DFT results

Calculations on tugarinovite (molybdenum dioxide) with r2SCAN meta-GGA yield a Tc using a Morel–Anderson pseudopotential μ* of 0.10 of 0.00 K and a Tc using a Morel–Anderson pseudopotential μ* of 0.16 of 0.00 K.

Calculations on Sr2PdAu3Al4 in P-4m2, no. 115 with PBEsol + spin-orbit coupling yield a Tc using a Morel–Anderson pseudopotential μ* of 0.10 of 1.1 K and a Tc using a Morel–Anderson pseudopotential μ* of 0.16 of 0.33 K.

With PBEsol + spin-orbit coupling, we obtain for SrPt5 in P6/mmm, no. 191 a Tc using a Morel–Anderson pseudopotential μ* of 0.10 of 0.00 K and a Tc using a Morel–Anderson pseudopotential μ* of 0.16 of 0.00 K.

Calculations on Y2NiCu3Ga4 in P-4m2, no. 115 with r2SCAN meta-GGA yield a Tc using a Morel–Anderson pseudopotential μ* of 0.10 of 1.2 K and a Tc using a Morel–Anderson pseudopotential μ* of 0.16 of 0.31 K.

With r2SCAN meta-GGA, we obtain for YbNiAl in P-62m, no. 189 a Tc using a Morel–Anderson pseudopotential μ* of 0.10 of 0.20 K and a Tc using a Morel–Anderson pseudopotential μ* of 0.16 of 0.00 K.

With r2SCAN meta-GGA, we obtain for Hf2V3Ni in R-3m, no. 166 a Tc using a Morel–Anderson pseudopotential μ* of 0.10 of 6.0 K and a Tc using a Morel–Anderson pseudopotential μ* of 0.16 of 3.0 K.

With r2SCAN meta-GGA, we obtain for NbGa2Al in I-4m2, no. 119 a Tc using a Morel–Anderson pseudopotential μ* of 0.10 of 0.00 K and a Tc using a Morel–Anderson pseudopotential μ* of 0.16 of 0.00 K.

Calculations on monoclinic cobalt monogermanide in C2/m, no. 12 with r2SCAN meta-GGA yield a Tc using a Morel–Anderson pseudopotential μ* of 0.10 of 0.00 K and a Tc using a Morel–Anderson pseudopotential μ* of 0.16 of 0.00 K.

With r2SCAN meta-GGA, we obtain for YRhZn in Pnma a Tc using a Morel–Anderson pseudopotential μ* of 0.10 of 0.56 K and a Tc using a Morel–Anderson pseudopotential μ* of 0.16 of 0.00 K.

With r2SCAN meta-GGA, we obtain for Sc3PtZn2 in P-3m1, no. 164 a Tc using a Morel–Anderson pseudopotential μ* of 0.10 of 1.6 K and a Tc using a Morel–Anderson pseudopotential μ* of 0.16 of 0.55 K.

Calculations on Ba2ZrNbO6 in Fm-3m, no. 225 with r2SCAN meta-GGA yield a Tc using a Morel–Anderson pseudopotential μ* of 0.10 of 0.00 K and a Tc using a Morel–Anderson pseudopotential μ* of 0.16 of 0.00 K.